Within DFT-r2SCAN, N14 O2 Pa9 (P-3, no. 147) is found to have an unscreened free-carrier plasma energy ħω_p of 1.20 eV, a minimum unscreened plasma energy over polarizations of 1.15 eV, a lowest-energy plasmon of 16.62 eV, an absorptance averaged over the solar spectrum in the opaque limit of 72 %, a luminous transmittance T_lum for a 10 nm thin film of 60 % and a width of the hyperbolic region of 0.00 eV. Within DFT-r2SCAN, Ba1 Ga2 Sn1 Zn1 (Imm2, no. 44) is found to have an unscreened free-carrier plasma energy ħω_p of 3.95 eV, a minimum unscreened plasma energy over polarizations of 2.57 eV, a lowest-energy plasmon of 11.62 eV, an absorptance averaged over the solar spectrum in the opaque limit of 38 %, a luminous transmittance T_lum for a 10 nm thin film of 19 % and a width of the hyperbolic region of 0.00 eV. TaNi15Ge4 (P4/mmm) was studied in DFT-r2SCAN, where its unscreened free-carrier plasma energy ħω_p equals 1.95 eV, its minimum unscreened plasma energy over polarizations equals 1.28 eV, its lowest-energy plasmon equals 18.34 eV, its plasmonic quality factor −ε_1/ε_2 at 633 nm equals 0.42, its absorptance averaged over the solar spectrum in the opaque limit equals 36 % and its luminous transmittance T_lum for a 10 nm thin film equals 19 %. Within DFT-r2SCAN, In4 Rh2 Zr5 (Pbam, no. 55) is found to have an unscreened free-carrier plasma energy ħω_p of 2.56 eV, a minimum unscreened plasma energy over polarizations of 1.11 eV, a lowest-energy plasmon of 14.17 eV, an absorptance averaged over the solar spectrum in the opaque limit of 43 %, a luminous transmittance T_lum for a 10 nm thin film of 20 % and a width of the hyperbolic region of 0.01 eV. Ba1 Ga4 Ni6 (P-6m2, no. 187) was studied in DFT-r2SCAN, where its unscreened free-carrier plasma energy ħω_p equals 3.26 eV, its lowest-energy plasmon equals 12.69 eV, its plasmonic quality factor −ε_1/ε_2 at 633 nm equals 0.27, its absorptance averaged over the solar spectrum in the opaque limit equals 40 %, its luminous transmittance T_lum for a 10 nm thin film equals 27 % and its width of the hyperbolic region equals 0.00 eV. Ca4 Pd1 Rh1 (C2/c, no. 15) was studied in DFT-r2SCAN, where its unscreened free-carrier plasma energy ħω_p equals 2.90 eV, its minimum unscreened plasma energy over polarizations equals 2.41 eV, its lowest-energy plasmon equals 8.25 eV, its plasmonic quality factor −ε_1/ε_2 at 633 nm equals 0.49, its absorptance averaged over the solar spectrum in the opaque limit equals 42 % and its luminous transmittance T_lum for a 10 nm thin film equals 43 %. Within DFT-r2SCAN, La2Ru2Ga3 (P-1) is found to have an unscreened free-carrier plasma energy ħω_p of 3.14 eV, a minimum unscreened plasma energy over polarizations of 2.64 eV, a lowest-energy plasmon of 13.62 eV, an absorptance averaged over the solar spectrum in the opaque limit of 44 %, a luminous transmittance T_lum for a 10 nm thin film of 22 % and a width of the hyperbolic region of 0.00 eV. Mg3 Sc2 (R-3m, no. 166) was studied in DFT-r2SCAN, where its unscreened free-carrier plasma energy ħω_p equals 3.43 eV, its lowest-energy plasmon equals 11.71 eV, its plasmonic quality factor −ε_1/ε_2 at 633 nm equals 0.86, its absorptance averaged over the solar spectrum in the opaque limit equals 30 %, its luminous transmittance T_lum for a 10 nm thin film equals 28 % and its width of the hyperbolic region equals 0.00 eV. Within DFT-r2SCAN, Al5 Au3 Ba2 (Ibam, no. 72) is found to have an unscreened free-carrier plasma energy ħω_p of 3.73 eV, a minimum unscreened plasma energy over polarizations of 3.30 eV, a lowest-energy plasmon of 11.48 eV, a plasmonic quality factor −ε_1/ε_2 at 633 nm of 0.56, an absorptance averaged over the solar spectrum in the opaque limit of 37 % and a luminous transmittance T_lum for a 10 nm thin film of 34 %. Sc3Ir2Pt (P4/mmm) was studied in DFT-r2SCAN, where its unscreened free-carrier plasma energy ħω_p equals 5.45 eV, its minimum unscreened plasma energy over polarizations equals 4.12 eV, its lowest-energy plasmon equals 12.41 eV, its plasmonic quality factor −ε_1/ε_2 at 633 nm equals 0.72, its absorptance averaged over the solar spectrum in the opaque limit equals 37 % and its luminous transmittance T_lum for a 10 nm thin film equals 43 %. Within DFT-r2SCAN, TiNbCAs (P63mc) is found to have an unscreened free-carrier plasma energy ħω_p of 2.66 eV, a lowest-energy plasmon of 21.29 eV, an absorptance averaged over the solar spectrum in the opaque limit of 45 %, a luminous transmittance T_lum for a 10 nm thin film of 25 %, a width of the hyperbolic region of 0.00 eV and an average interband ε₂ between 800 and 2500 nm of 40. Sr2Mg17 (R-3m) was studied in DFT-r2SCAN, where its unscreened free-carrier plasma energy ħω_p equals 3.99 eV, its minimum unscreened plasma energy over polarizations equals 3.90 eV, its lowest-energy plasmon equals 10.25 eV, its plasmonic quality factor −ε_1/ε_2 at 633 nm equals 1.5, its absorptance averaged over the solar spectrum in the opaque limit equals 19 % and its luminous transmittance T_lum for a 10 nm thin film equals 24 %. Within DFT-r2SCAN, C4 Hf1 Zr4 (I4/m, no. 87) is found to have an unscreened free-carrier plasma energy ħω_p of 3.39 eV, a lowest-energy plasmon of 19.61 eV, an absorptance averaged over the solar spectrum in the opaque limit of 53 %, a luminous transmittance T_lum for a 10 nm thin film of 30 %, a width of the hyperbolic region of 0.00 eV and an average interband ε₂ between 800 and 2500 nm of 19. Within DFT-r2SCAN, Ba1 Ge2 Li1 Pd2 (P-3m1, no. 164) is found to have an unscreened free-carrier plasma energy ħω_p of 4.54 eV, a minimum unscreened plasma energy over polarizations of 2.72 eV, a lowest-energy plasmon of 11.25 eV, a plasmonic quality factor −ε_1/ε_2 at 633 nm of 0.02, an absorptance averaged over the solar spectrum in the opaque limit of 43 % and a luminous transmittance T_lum for a 10 nm thin film of 35 %. Within DFT-r2SCAN, MgAg2Ga (P4/mmm) is found to have an unscreened free-carrier plasma energy ħω_p of 7.58 eV, a minimum unscreened plasma energy over polarizations of 6.64 eV, a lowest-energy plasmon of 10.17 eV, a plasmonic quality factor −ε_1/ε_2 at 633 nm of 0.70, an absorptance averaged over the solar spectrum in the opaque limit of 23 % and a luminous transmittance T_lum for a 10 nm thin film of 23 %. Within DFT-r2SCAN, Au1 C1 Cr1 Y2 (P4/mmm, no. 123) is found to have an unscreened free-carrier plasma energy ħω_p of 3.83 eV, a minimum unscreened plasma energy over polarizations of 3.18 eV, a lowest-energy plasmon of 8.31 eV, an absorptance averaged over the solar spectrum in the opaque limit of 52 %, a luminous transmittance T_lum for a 10 nm thin film of 36 % and a width of the hyperbolic region of 0.00 eV. Within DFT-r2SCAN, Hf2 Ni2 Sn1 (P4/mbm, no. 127) is found to have an unscreened free-carrier plasma energy ħω_p of 3.91 eV, a minimum unscreened plasma energy over polarizations of 2.43 eV, a lowest-energy plasmon of 16.76 eV, an absorptance averaged over the solar spectrum in the opaque limit of 42 %, a luminous transmittance T_lum for a 10 nm thin film of 19 % and a width of the hyperbolic region of 0.19 eV. Zr3Ta4 (I4/mmm) was studied in DFT-r2SCAN, where its unscreened free-carrier plasma energy ħω_p equals 5.12 eV, its minimum unscreened plasma energy over polarizations equals 3.45 eV, its lowest-energy plasmon equals 19.20 eV, its plasmonic quality factor −ε_1/ε_2 at 633 nm equals 0.55, its absorptance averaged over the solar spectrum in the opaque limit equals 35 % and its luminous transmittance T_lum for a 10 nm thin film equals 31 %. Within DFT-r2SCAN, Ti8RhCu3 (P4/mmm) is found to have an unscreened free-carrier plasma energy ħω_p of 3.07 eV, a minimum unscreened plasma energy over polarizations of 1.73 eV, a lowest-energy plasmon of 14.62 eV, a plasmonic quality factor −ε_1/ε_2 at 633 nm of 0.08, an absorptance averaged over the solar spectrum in the opaque limit of 40 % and a luminous transmittance T_lum for a 10 nm thin film of 16 %. Within DFT-r2SCAN, Ca1 Ir2 N2 Sr1 (P-4m2, no. 115) is found to have an unscreened free-carrier plasma energy ħω_p of 5.65 eV, a minimum unscreened plasma energy over polarizations of 1.46 eV, a lowest-energy plasmon of 13.31 eV, a plasmonic quality factor −ε_1/ε_2 at 633 nm of 0.64 and an absorptance averaged over the solar spectrum in the opaque limit of 40 %. Within r2SCAN+rVV10, PtAsBr (P42/mmc) is found to have an unscreened free-carrier plasma energy ħω_p of 2.30 eV, a minimum unscreened plasma energy over polarizations of 0.46 eV, a lowest-energy plasmon of 18.18 eV, an absorptance averaged over the solar spectrum in the opaque limit of 54 % and a width of the hyperbolic region of 1.68 eV. Cr1 Mn2 Ni9 (P4/mmm, no. 123) was studied in DFT-r2SCAN, where its unscreened free-carrier plasma energy ħω_p equals 3.84 eV, its minimum unscreened plasma energy over polarizations equals 3.44 eV, its lowest-energy plasmon equals 7.84 eV, its absorptance averaged over the solar spectrum in the opaque limit equals 36 %, its luminous transmittance T_lum for a 10 nm thin film equals 12 % and its width of the hyperbolic region equals 0.00 eV. Ge3 La2 Mg1 Pd4 (P-4m2, no. 115) was studied in DFT-r2SCAN, where its unscreened free-carrier plasma energy ħω_p equals 3.68 eV, its minimum unscreened plasma energy over polarizations equals 2.55 eV, its lowest-energy plasmon equals 12.79 eV, its plasmonic quality factor −ε_1/ε_2 at 633 nm equals 0.07, its absorptance averaged over the solar spectrum in the opaque limit equals 42 % and its luminous transmittance T_lum for a 10 nm thin film equals 34 %. Co1 Ga1 Ni1 Sc1 (F-43m, no. 216) was studied in DFT-r2SCAN, where its unscreened free-carrier plasma energy ħω_p equals 3.99 eV, its lowest-energy plasmon equals 15.26 eV, its absorptance averaged over the solar spectrum in the opaque limit equals 46 %, its luminous transmittance T_lum for a 10 nm thin film equals 25 % and its average interband ε₂ between 800 and 2500 nm equals 27.